DFT results

HSE predicts that Cu1 Mg1 O2 (space group P2_1/m) has a sizes of the largest moments within atomic spheres (Cu) of 0.72 μB and a sizes of the largest moments within atomic spheres (O) of 0.15 μB. r2SCAN+D3(BJ) gives a 2D sheet of Pt3 S2 Se6 Sn1 (space group Pm) (2 layers) a cleavage energy of 0.4 J/m2. r²SCAN gives Cu4 Ni1 Zn4 (space group I4/mmm) (remark: metallic, and in good metals electrons carry most of the heat) a bulk over shear modulus of 3.29, a longitudinal sound speed of 4.81 km/s, a transverse sound speed of 2.23 km/s, a mean sound speed of 2.52 km/s, a Debye temperature of 326 K and a minimum lattice thermal conductivity of 0.98 W/(m K). r²SCAN predicts that B3 BeTe (-0.75% uniaxial strain along [110]) has an energy relative to the unstrained cell of 0.441 meV/atom and a uniaxial stress, positive in tension of -0.820 GPa.